First-principles data

According to LDA, Bi3InSeTe5 [Cm] has a unit cell volume (20 atoms) of 613.4 Å³ and a volume per atom of 30.67 Å³.
According to PBE, orthorhombic WNbSi$_4$ [Amm2, No. 38] has a unit cell volume (12 atoms) of 173.8 Å³.
According to r2SCAN, PaVO5 [Pba2] has a unit cell volume (28 atoms) of 381.9 Å³ and a volume per atom of 13.64 Å³.
According to r2SCAN+rVV10, tetragonal PbCs$_2$BrCl$_3$ [I4mm, No. 107] has a unit cell volume of 550.8 Å³ and a number of formula units Z of 2.
At the PBEsol level, cubic potassium tantalate shows a unit cell volume of 63.53 Å³, a number of formula units Z of 1 and a volume per atom of 12.71 Å³.
At the r2SCAN level, orthorhombic LiGeAsTe [Pca2$_1$, No. 29] shows a unit cell volume of 422.9 Å³, a number of atoms in the cell of 16 and a volume per atom of 26.43 Å³.
At the PET-OMAD-S (machine-learned potential) level, Cd2Pb3S3Se2 [Imm2] shows a unit cell volume (20 atoms) of 637.1 Å³.
According to r2SCAN+rVV10, monoclinic HgCaO$_2$ [C2/m, No. 12] has a unit cell volume (8 atoms) of 130.2 Å³ and a volume per atom of 16.27 Å³.